Calculated properties

Rh2Co3CuNi2 in Fmm2 / PBE / unit cell volume 385.8 Å³ / number of atoms in the cell 32
TiOsSi in Ima2, no. 46 / r²SCAN / unit cell volume (36 atoms) 512.3 Å³
LaF in I4/mmm, no. 139 / r²SCAN / unit cell volume (Z = 8) 336.6 Å³
Ti2Rh in I4/mmm, no. 139 / r²SCAN / cell volume V 91.22 Å³ / number of formula units Z 2
FeCo4Ni4 in I4/mmm, no. 139 / r²SCAN / volume of the conventional unit cell (Z = 2) 193.1 Å³
Pb3ZrNb2O9 in Cmmm / r²SCAN / conventional cell volume 411.2 Å³ / number of atoms in the cell 30
VOI in P2/c, no. 13 / r2SCAN+rVV10 / unit cell volume 123.5 Å³ / number of atoms in the cell 6 / volume per atom 20.58 Å³
Al2PSb in Pmm2, no. 25 / PBE / cell volume V (12 atoms) 305.8 Å³ / volume per atom 25.48 Å³
C10H18Br2N4S2Sn in P-1, no. 2 / r2SCAN+D3(BJ)-ATM / volume of the unit cell (37 atoms) 418.6 Å³
Co4CdInGe4 in C2/m, no. 12 / SG4 / cell volume V 295.7 Å³ / number of atoms in the cell 20
Sc2Mg2Pd in I4/mmm, no. 139 / r²SCAN / cell volume 211.2 Å³ / number of atoms in the cell 10 / volume per atom 21.12 Å³
Bi4Sb3S in Pm, no. 6 / r2SCAN+rVV10 / conventional cell volume 249.9 Å³ / number of formula units Z 1 / volume per atom 31.24 Å³
WMoS2Te2 in P-6m2, no. 187 / LDA / volume of the unit cell 122.3 Å³ / number of formula units Z 1
PdGeBi in C2/m / r2SCAN+rVV10 / volume of the unit cell (Z = 4) 266.0 Å³
DyS in Fm-3m, no. 225 / r²SCAN (remark: not the ground state) / unit cell volume 177.8 Å³ / number of formula units Z 4 / volume per atom 22.22 Å³
AgNi3Cu2 in P-3m1, no. 164 / PET-OMat-S (machine-learned potential) / conventional cell volume 146.1 Å³ / number of atoms in the cell 12
FrNiNbO2F4 in C2 / r2SCAN+U / unit-cell volume (36 atoms) 584.6 Å³
Sc8N7 in P-3m1 / r²SCAN / volume of the unit cell (15 atoms) 184.7 Å³
Ti2TaAl5 in Pmm2, no. 25 / MS-B86bl / cell volume (8 atoms) 128.9 Å³ / volume per atom 16.12 Å³
RuWO5 in Cc, no. 9 / r2SCAN+rVV10 / volume of the unit cell 1582 Å³ / number of formula units Z 20 / volume per atom 11.30 Å³
V4RhPt in F-43m, no. 216 / PBEsol / unit cell volume (Z = 4) 316.3 Å³
MgHg3Ge2Se8 in C2, no. 5 / PBE / cell volume V (28 atoms) 781.8 Å³
LaUO4 in R-3m, no. 166 / r²SCAN / unit cell volume (hexagonal axes, 18 atoms) 252.4 Å³
Rb2CuHgF6 in I4/mmm, no. 139 / r²SCAN / conventional cell volume (Z = 2) 326.6 Å³